## 211 MAX phase Zr2AlC, dilute Cu dopant
r²SCAN results
relaxation volume of the Cu solute: -2.3 Å3